At the r²SCAN+rVV10 level, orthorhombic Ba5In4Sb6 (No. 59) shows a lowest optical phonon frequency at Γ of 34 1/cm, a maximum phonon frequency ω_max at Γ (with NAC) of 184 1/cm and an average frequency of the IR-active modes of 99 1/cm.
According to r2SCAN, tetragonal Sr2Ag3GaAl4 (No. 115) has a magnitude of e²qQ/h at the Ga site of 17.6 MHz and a highest NQR transition frequency for Ga of 8.80 MHz.
At the r²SCAN with HSE06 band edges level, a film of Dy on BP (001) (remark: this method failed a lab check: a barrier's change between two contacts on one III–V crystal; this method failed a lab check: a barrier's change between two nitrides or other such compounds on Si or Ge; 4f levels left out) shows an n-SBH of 0.549 eV and a p-SBH of 1.40 eV.
According to PBEsol, orthorhombic distrontium cuprate (Sr2CuO3) (No. 71) has a DOS near E_F (about ±0.2 eV) of 0.118 states/eV per atom.
According to HSE06, NaCoCl4 (P-1) has a max abs(m) in Co atomic spheres of 3.03 μ_B and a max abs(m) in Cl atomic spheres of 0.20 μ_B.
According to OFR2, rhombohedral LiPtF6 (No. 148) (remark: doubtful: it includes the strain energy of another functional's geometry) has a ΔH_f of -1.56 eV atom⁻¹.
At the r²SCAN+rVV10 level, triclinic CoOs(NH3)6(SCN)6 (No. 2) shows a cohesive energy E_c including the spin-orbit interaction of 4.18 eV atom⁻¹.
At the PBE0 level, a nearest-neighbor V_{O}–Si_{Ga} pair in monoclinic gallium oxide (remark: Si_Ga–v_O(+3) has rearranged away from the named sites) shows a binding energy E_b ((Si_{Ga}–V_{O})[+3] from Si_{Ga}[+1] + V_{O}[+2], positive = bound) of -0.53 eV.
At the PBEsol level, tetragonal RbNaS (No. 129) (-1% [001] uniaxial strain) (remark: without LO-TO splitting) shows a maximum zone-center phonon frequency (no LO-TO splitting) of 223 1/cm.
According to r²SCAN+U, monoclinic PrRuO4 (No. 14) has an atomic volume of 12.9 Å^3/atom.
At the HSE06 + SOC level, p-type transport in cubic Cs2TlBiF6 (No. 225) shows an absolute Seebeck coefficient S(T = 300 K) at doping level N = 1e+18 cm⁻³ of 367 uV/K, an absolute Seebeck coefficient S(T = 300 K) at doping level N = 1e+19 cm⁻³ of 180 uV/K and an absolute Seebeck coefficient S(T = 300 K) at doping level N = 1e+20 cm⁻³ of 54 uV/K.
According to PBEsol, monoclinic Ga2PSb (No. 8) has a ΔH_f of -0.18 eV atom⁻¹.